| Compound | Space group | Method | Remark | CBM effective mass [mₑ] |
|---|---|---|---|---|
| Zn5Co19O32 | R3m | r2SCAN+U | - | 1.30 |
| Sb6MoO12 | R-3 | DFT-LDA | doubtful | 1.31 |
| BaPd(SO4)2 | C2/m | r2SCAN meta-GGA | - | 2.80 |
| AcNiPuS4 | P-1 | r2SCAN meta-GGA | - | 6.30 |
| Ni2O(BO3) | Pnma | r2SCAN+U | - | 3.10 |
| C13H21Cl2Ir | P-1 | r2SCAN+rVV10 | - | 3.70 |
| TbHoO2(OH)2 | Pm | r2SCAN meta-GGA | - | 0.47 |
| CsPb2PuO6 | R3 | r2SCAN meta-GGA | - | 17.00 |